Compound & Space group & Theory & Result \\
\hline
matlockite-type BaFI & P4/nmm & DFT (r2SCAN) & unit cell volume 175.4 Å³; number of formula units Z 2 \\
Ag$_{3}$FeV$_{2}$O$_{8}$ & C2/c & r2SCAN+U & unit cell volume (56 atoms) 718.5 Å³ \\
Ag$_{2}$CdSiSe$_{3}$S & Cm & r2SCAN+rVV10 & unit cell volume 389.4 Å³; number of atoms in the cell 16; volume per atom 24.34 Å³ \\
AmPO$_{4}$ monazite & - & DFT (r2SCAN) & unit cell volume 293.0 Å³; number of atoms in the cell 24; volume per atom 12.21 Å³ \\
In$_{2}$GaAlSe$_{6}$ & R3 & DFT (r2SCAN) & unit cell volume (hexagonal axes) 700.6 Å³; number of formula units Z 3 \\
barium lanthanum chromium oxide Ba2LaCrO6 & C2/m & r2SCAN+U & unit cell volume 300.2 Å³; number of formula units Z 2; volume per atom 15.01 Å³ \\
Zr4V8W4C7N & Fmm2 & DFT (r2SCAN) & unit cell volume 1180 Å³; number of formula units Z 4; volume per atom 12.30 Å³ \\
V$_{2}$PtNi$_{8}$ & C2/m & SevenNet-l3i5 (machine-learned potential) & unit cell volume (22 atoms) 252.6 Å³ \\
LuPO4 & I41/a & hybrid DFT (HSE06) & unit cell volume (Z = 4) 251.3 Å³ \\
La5YAu4Ag2 & I4mm & HSEsol & unit cell volume (24 atoms) 621.4 Å³; volume per atom 25.89 Å³ \\
cristobalite-type BPO$_{4}$ & - & BLYP & unit cell volume 131.7 Å³; number of formula units Z 2 \\
HfAgZn & P-6m2 & DFT (r2SCAN) & unit cell volume (Z = 1) 52.25 Å³ \\
beta-BeO & - & PBEsol+D3(BJ) & unit cell volume (Z = 4) 56.32 Å³; volume per atom 7.040 Å³ \\
Ir$_{6}$Cd$_{3}$Al$_{2}$Ga & Cmmm & DFT-PBEsol & unit cell volume 356.4 Å³; number of formula units Z 2; volume per atom 14.85 Å³ \\
SrYb$_{4}$Si$_{5}$O$_{17}$ & P2$_{1}$/m & DFT (r2SCAN) & unit cell volume 694.4 Å³; number of atoms in the cell 54 \\
Rb2Li2PtO4 & C2/m & DFT-PBEsol & unit cell volume (Z = 2) 230.5 Å³ \\